With r2SCAN+rVV10, we obtain for cubic perovskite calcium titanium trioxide a unit-cell volume (5 atoms) of 56.78 Å³.

Calculations on monoclinic C₂H₈CdI₂N₄Se₂ (P2₁/c) with SevenNet-l3i5+D3(BJ) (machine-learned potential) yield a unit-cell volume (Z = 4) of 1209 Å³ and a volume per atom of 15.91 Å³.

Calculations on orthorhombic MgZnTe₂ (magnesium zinc telluride) (Pmc2₁) with HSEsol yield a unit-cell volume of 244.0 Å³ and a number of formula units Z of 2.

With HSE06+D3(BJ), we obtain for 1T-NbS2 (P-3m1) a unit-cell volume of 53.12 Å³ and a number of atoms in the cell of 3.

Calculations on K2PtSeS (C2/c) with r2SCAN+SOC yield a unit-cell volume of 514.1 Å³ and a number of formula units Z of 4.

Calculations on hexagonal CsNaS (cesium sodium sulfide) (P6₃/mmc) with DFT-LDA yield a unit-cell volume (Z = 2) of 177.1 Å³ and a volume per atom of 29.51 Å³.

Calculations on Ir2CoPdSi2 (P3m1) with SOGGA yield a unit-cell volume of 153.9 Å³ and a number of atoms in the cell of 12.

Calculations on MnAu2Al (Fm-3m) with MACE-MPA-0 (machine-learned potential) yield a unit-cell volume (Z = 4) of 260.9 Å³.

Calculations on monoclinic vanadium dioxide fluoride (VO₂F) (Pc) with GGA-PBEsol yield a unit-cell volume of 102.6 Å³ and a number of atoms in the cell of 8.

Calculations on monoclinic Rb-K-Sn compound RbKSn₂ (C2/c) with r²SCAN yield a unit-cell volume of 1344 Å³, a number of formula units Z of 8 and a volume per atom of 42.00 Å³.

With r²SCAN, we obtain for Sc4RhPd2Ga (R-3m) a unit-cell volume (hexagonal axes, Z = 3) of 427.5 Å³ and a volume per atom of 17.81 Å³.

Calculations on orthorhombic Ba₂SrSn₃O₉ (barium strontium tin oxide) (Cmmm) with GGA-PBEsol yield a unit-cell volume of 414.8 Å³, a number of formula units Z of 2 and a volume per atom of 13.83 Å³.

With GGA-PBEsol, we obtain for trigonal C1 N2 Ti1 W2 (P3m1) a unit-cell volume (Z = 1) of 60.05 Å³ and a volume per atom of 10.01 Å³.

Calculations on orthorhombic Al1 B1 Ga3 P5 (Imm2) with GGA-PBEsol yield a unit-cell volume of 366.0 Å³ and a number of formula units Z of 2.

With r²SCAN, we obtain for monoclinic Ca2 Mg4 S3 Te3 (C2/m) a unit-cell volume of 585.5 Å³, a number of formula units Z of 2 and a volume per atom of 24.40 Å³.

Calculations on orthorhombic Sc₂H (scandium hydride) (Pna2₁) with r²SCAN yield a unit-cell volume (12 atoms) of 206.0 Å³.

Calculations on KBH4 (P42/nmc) with r²SCAN yield a unit-cell volume of 143.5 Å³, a number of formula units Z of 2 and a volume per atom of 11.96 Å³.

With MACE-MPA-0 (machine-learned potential), we obtain for Ba4ZrTa2RuO12 (R-3m) a unit-cell volume (hexagonal axes) of 902.0 Å³, a number of atoms in the cell of 60 and a volume per atom of 15.03 Å³.

With HSE, we obtain for Ca2YLuCo4Ge4 (C2/m) a unit-cell volume of 440.4 Å³, a number of atoms in the cell of 24 and a volume per atom of 18.35 Å³.

With HSE, we obtain for trigonal Ge2 Te3 (P3̄1m) a unit-cell volume (Z = 2) of 309.1 Å³.

Calculations on arsenopyrite-type RuSbTe (P21/c) with r²SCAN yield a unit-cell volume of 269.3 Å³ and a number of formula units Z of 4.

With r2SCAN+U, we obtain for monoclinic Hg₂Mo₂O₇ (mercury molybdenum oxide) (P2/c) a unit-cell volume of 335.3 Å³ and a number of atoms in the cell of 22.

With HSE, we obtain for orthorhombic Sb3 Sc4 Se1 (Cmmm) a unit-cell volume (Z = 2) of 383.7 Å³ and a volume per atom of 23.98 Å³.

With r2SCAN+rVV10, we obtain for tetragonal In₃SnTe₄ (indium tin telluride) (I4/mmm) a unit-cell volume of 482.9 Å³ and a number of formula units Z of 2.

With rev-vdW-DF2, we obtain for rhombohedral Bi2 Ge1 Sn1 Te5 (R3m) a unit-cell volume (hexagonal axes, Z = 3) of 895.4 Å³.

With optPBE-vdW, we obtain for trigonal HfVMo₂N₄ (hafnium vanadium molybdenum nitride) (P3m1) a unit-cell volume of 82.52 Å³ and a number of atoms in the cell of 8.

Calculations on Sn5Bi3 (R3m) with DFT-LDA yield a unit-cell volume (hexagonal axes, Z = 3) of 708.1 Å³.

With GGA-PBEsol, we obtain for Ti12AlSi5C6 (P-62m) a unit-cell volume of 305.8 Å³ and a number of atoms in the cell of 24.

With r²SCAN, we obtain for monoclinic uranic oxide (UO₃) (P2/m) a unit-cell volume (20 atoms) of 371.0 Å³ and a volume per atom of 18.55 Å³.

With SOGGA, we obtain for trigonal Hg2 Mg4 S3 Se3 (P3m1) a unit-cell volume of 300.3 Å³ and a number of atoms in the cell of 12.

Calculations on hexagonal Hf3 N2 Te1 (P6₃/mmc) with r²SCAN yield a unit-cell volume of 179.5 Å³ and a number of atoms in the cell of 12.

With r2SCAN+U, we obtain for orthorhombic potassium monoferrite (KFeO₂) (Pna2₁) a unit-cell volume (48 atoms) of 789.6 Å³.